formula & space group & method & result \\
\hline
beta-SnTe & - & PBE & unit-cell volume 267.5 Å³; number of atoms in the cell 8; volume per atom 33.43 Å³ \\
tetragonal Re1 Ta2 Tc1 & P4/mmm, tetragonal & r2SCAN & unit cell volume 64.28 Å³; number of atoms in the cell 4; volume per atom 16.07 Å³ \\
monoclinic ordered Mg₀.₇₅Zn₀.₂₅Se₀.₇₅Te₀.₂₅ & Pm, monoclinic & PBEsol & unit cell volume 213.8 Å³; number of atoms in the cell 8; volume per atom 26.72 Å³ \\
rhombohedral Fe1 Mn1 Na1 O6 Os1 & R3, rhombohedral & r2SCAN & unit cell volume (hexagonal axes) 314.7 Å³; number of formula units Z 3 \\
tetragonal Bi4 Sc5 Se1 & I4/mmm, tetragonal & SevenNet-0 (machine-learned potential) & cell volume (Z = 2) 526.5 Å³ \\
hexagonal N1 Ta3 & P6̄m2, hexagonal & HSE06 & cell volume V 58.82 Å³; number of atoms in the cell 4; volume per atom 14.70 Å³ \\
cubic Mg3 Sc1 & Pm3̄m, cubic & r2SCAN+rVV10 & unit cell volume 91.02 Å³; number of atoms in the cell 4 \\
VCoNiSi3 & R3m & MACE-MPA-0 (machine-learned potential) & cell volume V (hexagonal axes) 242.5 Å³; number of atoms in the cell 18 \\